Computed values

1. CuC2N3 (space group Cmcm), [001] axis strained uniaxially by -2%: r2SCAN+D3(BJ) volume 12.6 Å³/atom
2. K2MoOS3 (space group Pnma): r2SCAN+rVV10 energy above hull 11 meV/atom, cohesive energy 4.25 eV/atom, density 2.70 g/cm³
3. monoclinic AlGaO3 (space group C2/m): DFT-r2SCAN Frohlich mass (hole) 4.0 m_e, Frohlich mass (electron) 0.35 m_e
4. C18H6Br2N2O2 (space group P21/c): r2SCAN+rVV10 energy above hull 332 meV/atom, cohesive energy 5.69 eV/atom, density 2.13 g/cm³
5. ordered Cd0.25Zn0.75Te (space group P-43m): r2SCAN+rVV10 bulk over shear modulus 2.35, longitudinal sound speed 3.68 km/s, transverse sound speed 1.92 km/s, mean sound speed 2.14 km/s, Debye temperature 206 K, minimum lattice thermal conductivity 0.44 W/(m K)
6. Cs2AuBi (space group P21/m): DFT-HSE06 calculated least direct gap 1.14 eV
7. szomolnokite (FeSO4·H2O): vdW-DF2 spin moment of Fe 3.35 μB
8. ZnLa2 (space group C2/m): DFT-r2SCAN mean Bader charge (La) 0.57 e, mean Bader charge (Zn) -1.14 e